Simulation summary

MACE-MPA-0 (machine-learned potential) gives trigonal CdCo2O6Si [P-3m1] (remark: doubtful: it relaxed to a cell whose proportions differ from the given one's by over 8%) a cell volume (10 atoms) of 111.4 Å³.
r2SCAN-L predicts that orthorhombic PSb2Y3 [Fmmm] has a cell volume (24 atoms) of 655.9 Å³.
r2SCAN+rVV10 predicts that trigonal AgAsBa2Li2Te2 [P-3m1] has a cell volume (16 atoms) of 469.3 Å³ and a volume per atom of 29.33 Å³.
r2SCAN predicts that hexagonal HgLa2O6Th [P63/mmc] has a cell volume of 350.4 Å³, a number of atoms in the cell of 20 and a volume per atom of 17.52 Å³.
r2SCAN gives monoclinic InO4Rh [P21/c] a cell volume (Z = 2) of 139.1 Å³ and a volume per atom of 11.59 Å³.
r2SCAN predicts that cubic IrSn2 [Fm-3m] has a cell volume of 258.1 Å³ and a number of atoms in the cell of 12.
PBEsol predicts that Ca2Ir4InGe3 [P-4m2] has a cell volume of 184.4 Å³ and a number of formula units Z of 1.
HSE06 predicts that trigonal CGeSi6 [P3m1] has a cell volume of 142.6 Å³ and a number of formula units Z of 1.
r2SCAN predicts that trigonal IrSe2 [P-3m1] has a cell volume (Z = 2) of 134.0 Å³.
PBEsol gives Zr4Pt2NiPd [Pm] a cell volume (Z = 1) of 144.5 Å³.
PBE+D3 gives tetragonal Ba2O2PbSnSr4 [P-4m2] a cell volume of 293.0 Å³ and a number of formula units Z of 1.
r2SCAN predicts that tetragonal Ge2LuNbO8 [I-4] has a cell volume of 250.1 Å³, a number of formula units Z of 2 and a volume per atom of 10.42 Å³.